GaSeI in #29 by r²SCAN+rVV10 => bulk modulus 16 GPa
ZnRh2Pt in I4/mmm by DFT (PBEsol) => mean atomic volume 13.8 Å³ per atom
olivine-type Mg<sub>2</sub>SiSe<sub>4</sub>, at 300 kelvin by r2SCAN meta-GGA => cubic anharmonic force as a percentage of the harmonic force at classical thermal displacements 18, 4ph percentage of the scattering rate of heat-carrying modes 6, percent of lattice heat conduction due to interband phonon tunneling 8
Mg<sub>30</sub>AlVO<sub>32</sub> in #123 by r²SCAN+U => vanadium site moment 2.23 μ_B
V<sub>5</sub>Cu in #65 by r2SCAN meta-GGA => Bader volume averaged over V sites 12.7 Å^3, Bader volume averaged over Cu sites 15.5 Å^3
hexagonal close-packed thulium by r2SCAN meta-GGA (remark: 4f moments left out) => local spin moment on Tm 0.34 μ_B [measured: ordered moment 7 μB (hexagonal, for Tm, neutron diffraction)]
CrS (chromium(II) sulfide) in #194, ε<sub>biax</sub> = -1.2% in the (0001) plane by WC => DOS near E<sub>F</sub> (about ±0.2 eV) 0.624 states/eV per atom, Fermi velocity averaged over the Fermi surface 3.129 10⁵ m/s, largest on-site spin moment 2.301 μ_B [measured: unstrained CrS (C2/c): ordered moment 3.4 μB (for Cr, 77 K)]
GeS (germanium monosulfide) in #11 by r²SCAN+rVV10 => Ge-projected mean phonon frequency 139 cm⁻¹, S-projected mean phonon frequency 227 cm⁻¹
C<sub>10</sub>H<sub>8</sub>N<sub>14</sub>Zn in #2 by r²SCAN+rVV10 shifted to the HSE06 gap => photon energy at which the direct absorption coefficient reaches 1 μm⁻¹ 3.91 eV, calculated absorption onset relative to the band gap 0.21 eV, photon energy at which the direct absorption coefficient reaches 10 μm⁻¹ 4.84 eV, optical absorption coefficient for vertical transitions at a wavelength of 589 nm 0.00 per μm, theoretical maximum power conversion efficiency of a 0.5 μm thick solar cell from direct absorption 0.2 %
HfCrAs<sub>2</sub> in #164 by r2SCAN meta-GGA => formation energy per atom -0.78 eV per atom
PrPt<sub>3</sub>B in #99 by r2SCAN meta-GGA => principal component of the electric field gradient at the boron site -0.70 ×10²¹ V/m², quadrupole asymmetry parameter for boron 0.00, magnitude of the B quadrupole coupling constant 0.685 MHz, highest-frequency B NQR line 0.343 MHz
SnIrTe in #4 by r2SCAN meta-GGA => Te 5s electron count per atom (filled states) 1.8, DOS-weighted average of E − E<sub>VBM</sub> over occupied Te 5s states -12.01 eV, Te 5p electron count per atom (filled states) 4.0, DOS-weighted average of E − E<sub>VBM</sub> over occupied Te 5p states -3.85 eV
C<sub>10</sub>H<sub>10</sub>AgBF<sub>4</sub>N<sub>4</sub>S in #18 by r²SCAN+rVV10 => mean Bader effective charge Q<sub>B</sub> of Ag 0.64 e, mean Bader effective charge Q<sub>B</sub> of B 2.52 e, mean Bader effective charge Q<sub>B</sub> of C 0.44 e, mean Bader effective charge Q<sub>B</sub> of N -1.31 e, mean Bader effective charge Q<sub>B</sub> of H 0.11 e, mean Bader effective charge Q<sub>B</sub> of S 0.06 e
Mo<sub>3</sub>Re<sub>5</sub> in #123 by PET-OMat-S (machine-learned potential) (remark: without LO-TO splitting) => highest phonon wavenumber at q = 0 (without LO–TO splitting) 168 cm⁻¹
YZrFe<sub>2</sub>Ge<sub>2</sub>C in #8 by r2SCAN meta-GGA => mean energy of the filled germanium 4s states measured from the Fermi level -9.46 eV, Ge 4p electron count per atom (filled states) 3.1, mean energy of the filled germanium 4p states measured from the Fermi level -3.48 eV, C 2p electron count per atom (filled states) 3.4, mean energy of the filled carbon 2p states measured from the Fermi level -3.83 eV
Y<sub>3</sub>Pd<sub>2</sub>Si<sub>3</sub> in #63, hole-type charge carriers by r²SCAN with spin–orbit coupling (remark: The undoped crystal's own electrons and holes change the coefficient by 10 μV/K or more up to 10²¹ per cm³ at 300 K, up to 10²¹ at 600 K and up to 10²¹ at 900 K, and the second set's often at heavier doping and lower temperature too. Those values hang on the overlap, and on giving electrons and holes the same relaxation time. HSE06 gives these bands no gap) => Seebeck coefficient (1e+18 cm⁻³ doping, 600 K) 9 uV/K, Seebeck coefficient (1e+19 cm⁻³ doping, 600 K) 9 uV/K, Seebeck coefficient (1e+20 cm⁻³ doping, 600 K) 9 uV/K, Seebeck coefficient (1e+21 cm⁻³ doping, 600 K) 10 uV/K
TiVP2 in P-3m1 by r²SCAN with spin–orbit coupling => MAE density 0.039 MJ/m³, anisotropy energy E<sub>ani</sub> 0.015 meV per magnetic atom
ScMgZn4 in P6/mmm by r2SCAN meta-GGA => mean Bader effective charge Q<sub>B</sub> of Sc 1.46 e, mean Bader effective charge Q<sub>B</sub> of Mg 1.55 e, mean Bader effective charge Q<sub>B</sub> of Zn -0.75 e
wurtzite aluminum nitride, Ti–S defect pair (TiAl–SN) by HSE06 hybrid DFT (remark: shallow levels aren't counted) => upper limit of the stable charge-state range 2 e, minimum stable charge 0 e
Sr<sub>2</sub>RuZn<sub>6</sub> in #164 by r2SCAN meta-GGA => lightness in the CIE L*a*b* color space 82, a* coordinate in CIELAB color space 0.00, CIELAB b* -1, CIELAB chroma C* 1
P<sub>4</sub>S<sub>3</sub> (phosphorus sesquisulfide) in #62 by r²SCAN+rVV10 => formation energy per atom -0.15 eV per atom [measured: P4S3 (A): formation enthalpy -53.5 kcal/mol (298 K)]
Ba<sub>2</sub>CrSbO<sub>6</sub> in #225, ε<sub>biax</sub> = +0.75% in the (111) plane by PBE0 => lowest ω<sub>opt</sub>(Γ) (< 0 if imaginary) 127.5 cm⁻¹
4H-silicon carbide, O–Si defect pair (O<sub>i</sub>–Si<sub>C</sub>) by HSE06 hybrid DFT => metastable trap level E<sub>t</sub> − E<sub>v</sub> (+3/+2) 0.08 eV, metastable trap depth E<sub>c</sub> − E<sub>t</sub> (+3/+2) 3.06 eV, metastable trap level E<sub>t</sub> − E<sub>v</sub> (+2/+1) 1.64 eV, metastable trap depth E<sub>c</sub> − E<sub>t</sub> (+2/+1) 1.50 eV, metastable trap level E<sub>t</sub> − E<sub>v</sub> (+1/0) 1.10 eV, metastable trap depth E<sub>c</sub> − E<sub>t</sub> (+1/0) 2.04 eV
cubic ZnIn2S4 in Fd-3m by r2SCAN meta-GGA => wavenumber ν̃ of the most intense IR line 216 cm⁻¹, intensity of the strongest infrared line 2218 km/mol, total infrared absorption intensity 2944 km/mol, highest polar LO phonon frequency 335 cm⁻¹